DFT results

Within WC, Cd₂O₈Pd₂Pt [C2/m] is found to have a volume of the conventional unit cell of 326.5 Å³ and a number of formula units Z of 2.
Within MACE-MPA-0 (machine-learned potential), Al₆NbTi [Cmmm] is found to have a volume of the conventional unit cell (Z = 2) of 248.0 Å³.
Within SevenNet-0 (machine-learned potential), rutile SnO2 [P42/mnm] is found to have a unit cell volume (Z = 2) of 75.59 Å³ and a volume per atom of 12.60 Å³.
Within r2SCAN+U, titanium(III) oxyfluoride [P2₁/c] is found to have a unit cell volume (Z = 4) of 128.5 Å³ and a volume per atom of 10.71 Å³.
SrGa5Sb3 [P-43m] was studied in r2SCAN+rVV10, where its unit-cell volume (Z = 1) equals 255.6 Å³.
Within TM, AlPt₂W [P4/mmm] is found to have a unit-cell volume of 58.68 Å³ and a number of formula units Z of 1.
Within MACE-MPA-0 (machine-learned potential), CdNiRhSn [F-43m] is found to have a cell volume of 259.6 Å³, a number of atoms in the cell of 16 and a volume per atom of 16.22 Å³.
Within DFT-LDA, CScZr₃ [Pm-3m] is found to have a unit-cell volume of 93.65 Å³ and a number of atoms in the cell of 5.
Within r2SCAN meta-GGA, CrPt₅ [Cmmm] is found to have a unit-cell volume (12 atoms) of 179.8 Å³.
Within mBEEF, HfIrSn [F-43m] is found to have a unit-cell volume of 246.4 Å³ and a number of formula units Z of 4.
Within r2SCAN meta-GGA, hcp Sn [P63/mmc] is found to have a cell volume V (2 atoms) of 53.95 Å³.
Within DFT (PBEsol), CaFe₂O₆Ti [R3] is found to have a unit cell volume (hexagonal axes, Z = 3) of 320.5 Å³.
MoN₂V [P-3m1] was studied in DFT-LDA, where its unit cell volume (4 atoms) equals 36.04 Å³.
Fe2P [I4/mcm] was studied in SOGGA, where its unit cell volume (12 atoms) equals 126.9 Å³ and its volume per atom equals 10.57 Å³.
Within r2SCAN meta-GGA, strontium orthovanadate [R-3m] is found to have a volume of the unit cell (hexagonal axes, Z = 3) of 548.3 Å³ and a volume per atom of 14.06 Å³.
TiCo6Ge3Si3 [P6mm] was studied in PET-OMat-S (machine-learned potential), where its cell volume equals 160.8 Å³, its number of atoms in the cell equals 13 and its volume per atom equals 12.37 Å³.
Cd₂Rh [P4/mmm] was studied in r2SCAN meta-GGA, where its volume of the conventional unit cell equals 62.10 Å³ and its number of atoms in the cell equals 3.
Within PET-MAD-S 1.6 (machine-learned potential), HfNb11 [Cmmm] is found to have a cell volume of 444.7 Å³ and a number of atoms in the cell of 24.
B2 LaMg was studied in MS2, where its unit cell volume (Z = 1) equals 60.92 Å³.
Within r2SCAN+rVV10, AuSb₅Ti₃ [Pmmn] is found to have a cell volume V of 379.3 Å³, a number of atoms in the cell of 18 and a volume per atom of 21.07 Å³.
Within DFT (PBE), AcMgTl [P6₃mc] is found to have a volume of the unit cell (6 atoms) of 190.1 Å³.
TiCr5 [C2/m] was studied in DFT (PBEsol), where its unit cell volume equals 141.4 Å³, its number of atoms in the cell equals 12 and its volume per atom equals 11.78 Å³.
Within HSE06 hybrid DFT, Cr3Si-type PtTa₃ is found to have a volume of the conventional unit cell of 137.5 Å³ and a number of formula units Z of 2.
Mg₆Se₇Zn [R-3m] was studied in DFT (PBEsol), where its cell volume V (hexagonal axes, 42 atoms) equals 838.3 Å³.
As₂BaSb₂Sr [Pm] was studied in DFT (PBEsol), where its conventional cell volume equals 176.9 Å³ and its number of formula units Z equals 1.
Ge₃O₉Sb₂ [P6₃/m] was studied in MACE-MPA-0+D3(BJ) (machine-learned potential), where its unit-cell volume (28 atoms) equals 427.8 Å³.
Ba3Ta5ReO9(PO4)6 [P1] was studied in r2SCAN meta-GGA, where its volume of the conventional unit cell (48 atoms) equals 661.0 Å³ and its volume per atom equals 13.77 Å³.
Within PET-OMat-S (machine-learned potential), Mg2Ge2PSb3 [C2] is found to have a cell volume of 473.5 Å³ and a number of formula units Z of 2.
I₈MgNa₃Tl₃ [R-3m] was studied in r2SCAN+rVV10, where its volume of the unit cell (hexagonal axes) equals 1738 Å³ and its number of formula units Z equals 3.
Within PET-MAD-S 1.6 (machine-learned potential), InAl2 [Cmcm] is found to have a cell volume V (Z = 4) of 239.7 Å³.
TaTiSi [P-62m] was studied in HSE06 hybrid DFT, where its unit cell volume (Z = 3) equals 139.9 Å³.
Within r2SCAN meta-GGA, Ca₃Li₆MgN₈P₂ [P1] is found to have a volume of the unit cell (20 atoms) of 222.2 Å³.